First-principles data

According to r2SCAN meta-GGA, La₂Fe₂S₅ (Cmc2₁) has a Bader partial charge averaged over La sites of 1.92 e, a Bader partial charge averaged over Fe sites of 1.03 e and a Bader partial charge averaged over S sites of -1.18 e.